Na3BiO4 [P2/c]; r2SCAN meta-GGA; heat of formation -1.53 eV/atom [expt.: formation enthalpy -288 kcal/mol (298 K)]
Pb2SnTiO6 (lead tin titanium oxide) [P4/mmm, no. 123]; DFT-LDA; heat of formation -2.19 eV/atom
EuLuV2Se8 (europium lutetium vanadium selenide) [I-4m2, no. 119]; DFT (PBEsol); heat of formation -0.88 eV/atom
Sr2OsH6 (strontium osmium hydride) [Fm-3m, no. 225]; r2SCAN+rVV10; heat of formation -0.70 eV/atom